Calculated properties

r2SCAN gives MgZr3N (space group Pm-3m) an elastic shear modulus of 70 GPa and an E-modulus of 179 GPa.
r2SCAN+rVV10 predicts that Ag2AsSe3 (space group Imm2) has an elastic shear modulus of 7.0 GPa, an E-modulus of 20.0 GPa, a Poisson's ratio of 0.42, a density of 5.80 g/cm³, a modulus of hydrostatic compression of 34.6 GPa and a universal anisotropy index A^U of 12.
r2SCAN gives La2Ag4InAl3 (space group P-4m2) an elastic shear modulus of 30.8 GPa, an E-modulus of 81.9 GPa, a Poisson's ratio of 0.33, a density of 6.79 g/cm³, a modulus of hydrostatic compression of 79.5 GPa and a universal anisotropy index A^U of 0.47.
r2SCAN predicts that La3Ir2Cu4 (space group C2/m) has an elastic shear modulus of 21.7 GPa, an E-modulus of 60.3 GPa, a Poisson's ratio of 0.39, a density of 9.32 g/cm³, a modulus of hydrostatic compression of 85.5 GPa and a universal anisotropy index A^U of 0.62.
r2SCAN gives ScZrInAl (space group P4mm) an elastic shear modulus of 44.9 GPa, an E-modulus of 115 GPa, a Poisson's ratio of 0.28, a density of 5.59 g/cm³, a modulus of hydrostatic compression of 88.3 GPa and a universal anisotropy index A^U of 1.1.
r2SCAN gives CrIr4 (space group I4/m) an elastic shear modulus of 206 GPa, an E-modulus of 508 GPa, a Poisson's ratio of 0.23, a density of 19.6 g/cm³, a modulus of hydrostatic compression of 314 GPa and a universal anisotropy index A^U of 0.26.
r2SCAN gives ScHf3Zn8 (space group P3m1) an elastic shear modulus of 69.5 GPa, an E-modulus of 173 GPa, a Poisson's ratio of 0.24, a density of 9.41 g/cm³, a modulus of hydrostatic compression of 113 GPa and a universal anisotropy index A^U of 0.00.
r2SCAN predicts that Sc4SiTe2S (space group P2/m) has an elastic shear modulus of 51.6 GPa, an E-modulus of 127 GPa, a Poisson's ratio of 0.23, a density of 4.63 g/cm³, a modulus of hydrostatic compression of 77.4 GPa and a universal anisotropy index A^U of 0.44.
r2SCAN gives MnCo8 (space group I4/mmm) an elastic shear modulus of 81.1 GPa, an E-modulus of 214 GPa, a Poisson's ratio of 0.32, a density of 8.71 g/cm³, a modulus of hydrostatic compression of 195 GPa and a universal anisotropy index A^U of 2.3.
r2SCAN predicts that Pt3CuAu2 (space group P-3m1) has an elastic shear modulus of 53.0 GPa, an E-modulus of 147 GPa, a Poisson's ratio of 0.38, a density of 18.7 g/cm³, a modulus of hydrostatic compression of 211 GPa and a universal anisotropy index A^U of 1.4.
r2SCAN gives SrMg2Pt (space group Cmcm) an elastic shear modulus of 22 GPa and an E-modulus of 57 GPa.
r2SCAN predicts that Ag5AuF4 (space group Cm) has an elastic shear modulus of 10.6 GPa, an E-modulus of 30.5 GPa, a Poisson's ratio of 0.43, a density of 8.35 g/cm³, a modulus of hydrostatic compression of 72.4 GPa and a universal anisotropy index A^U of 8.0.
r2SCAN predicts that PtTi3N2 (space group P63/mmc) has an elastic shear modulus of 115 GPa and an E-modulus of 298 GPa.
r2SCAN gives CoNi (space group C2) an elastic shear modulus of 90.5 GPa, an E-modulus of 239 GPa, a Poisson's ratio of 0.32, a density of 9.22 g/cm³, a modulus of hydrostatic compression of 223 GPa and a universal anisotropy index A^U of 0.29. As measured, CoNi (fcc, Fm-3m) has a shear modulus of 69.6 GPa and a Young's modulus of 183.4 GPa (tensile test).
r2SCAN predicts that ScTi2Co3 (space group P4/mmm) (no spin) has an elastic shear modulus of 57.6 GPa and an E-modulus of 154 GPa.
r2SCAN predicts that Ho6Mn23 (space group Fm-3m) has an elastic shear modulus of 61.5 GPa, an E-modulus of 142 GPa, a Poisson's ratio of 0.16, a density of 7.35 g/cm³, a modulus of hydrostatic compression of 69.3 GPa and a universal anisotropy index A^U of 0.00.
r2SCAN predicts that BaRh2Si2 (space group P21/c) has an elastic shear modulus of 44.0 GPa, an E-modulus of 117 GPa, a Poisson's ratio of 0.32, a density of 6.49 g/cm³, a modulus of hydrostatic compression of 110 GPa and a universal anisotropy index A^U of 0.64.
r2SCAN predicts that Y7Pd2Se2 (space group Imm2) has an elastic shear modulus of 30.1 GPa, an E-modulus of 77.8 GPa, a Poisson's ratio of 0.29, a density of 5.81 g/cm³, a modulus of hydrostatic compression of 61.0 GPa and a universal anisotropy index A^U of 0.47.
r2SCAN predicts that TiVF6 (space group Fm-3m) has an elastic shear modulus of 46 GPa and an E-modulus of 119 GPa.
r2SCAN+rVV10 predicts that Ca2PtAg (space group Fm-3m) has an elastic shear modulus of 25 GPa and an E-modulus of 66 GPa.
r2SCAN gives Cu2CdGeTe2S2 (space group Fmm2) an elastic shear modulus of 24.3 GPa, an E-modulus of 64.3 GPa, a Poisson's ratio of 0.32, a density of 5.47 g/cm³, a modulus of hydrostatic compression of 60.6 GPa and a universal anisotropy index A^U of 0.84.
r2SCAN gives La2PtGa8 (space group P4/mmm) an elastic shear modulus of 42.9 GPa, an E-modulus of 108 GPa, a Poisson's ratio of 0.26, a density of 7.56 g/cm³, a modulus of hydrostatic compression of 75.7 GPa and a universal anisotropy index A^U of 0.14.
r2SCAN+rVV10 gives KGdTe4 (space group P4/nbm) an elastic shear modulus of 19.9 GPa, an E-modulus of 49.1 GPa, a Poisson's ratio of 0.23, a density of 5.79 g/cm³, a modulus of hydrostatic compression of 28.0 GPa and a universal anisotropy index A^U of 1.5.
r2SCAN+rVV10 predicts that C7H7N2NdO8 (space group P-1) has an elastic shear modulus of 13.8 GPa, an E-modulus of 36.1 GPa, a Poisson's ratio of 0.31, a density of 2.61 g/cm³, a modulus of hydrostatic compression of 26.7 GPa and a universal anisotropy index A^U of 2.8.
r2SCAN predicts that La2MgAg3Al4 (space group P-4m2) has an elastic shear modulus of 35.8 GPa, an E-modulus of 92.6 GPa, a Poisson's ratio of 0.29, a density of 5.56 g/cm³, a modulus of hydrostatic compression of 74.6 GPa and a universal anisotropy index A^U of 0.49.
r2SCAN predicts that Sr3Cu2RhO9 (space group P-3m1) has an elastic shear modulus of 71.7 GPa, an E-modulus of 186 GPa, a Poisson's ratio of 0.30, a density of 6.03 g/cm³, a modulus of hydrostatic compression of 152 GPa and a universal anisotropy index A^U of 0.11.
r2SCAN gives AgZn2AlS4 (space group I-42m) an elastic shear modulus of 28.2 GPa, an E-modulus of 75.3 GPa, a Poisson's ratio of 0.33, a density of 4.01 g/cm³, a modulus of hydrostatic compression of 75.4 GPa and a universal anisotropy index A^U of 0.83.
r2SCAN+rVV10 gives Mg(ClO3)2·2H2O (space group P21/c) an elastic shear modulus of 15.1 GPa, an E-modulus of 37.9 GPa, a Poisson's ratio of 0.25, a density of 2.35 g/cm³, a modulus of hydrostatic compression of 24.1 GPa and a universal anisotropy index A^U of 1.0.
r2SCAN predicts that Ti3NbC2 (space group R-3m) has an elastic shear modulus of 41 GPa and an E-modulus of 114 GPa.
r2SCAN+rVV10 predicts that Cd3Se2S (space group Cc) has an elastic shear modulus of 15.0 GPa, an E-modulus of 41.3 GPa, a Poisson's ratio of 0.38, a density of 5.36 g/cm³, a modulus of hydrostatic compression of 57.0 GPa and a universal anisotropy index A^U of 1.4.
r2SCAN gives Ba2Ce2O5 (space group Pbam) an elastic shear modulus of 30 GPa and an E-modulus of 80 GPa.
r2SCAN+U predicts that Mn2FeAlO6 (space group P1) has an elastic shear modulus of 82.0 GPa, an E-modulus of 216 GPa, a Poisson's ratio of 0.32, a density of 4.88 g/cm³, a modulus of hydrostatic compression of 195 GPa and a universal anisotropy index A^U of 0.39.